Computed values

| formula | system | method | dissolution energy of indium [eV] | solution energy of In at the solubility limit [eV] | misfit volume of In [Å³] |
|---|---|---|---|---|---|
| FeB-type hafnium monosilicide | dilute solid solution of indium | DFT (r2SCAN) | 1.11 | 1.15 | 10.8 |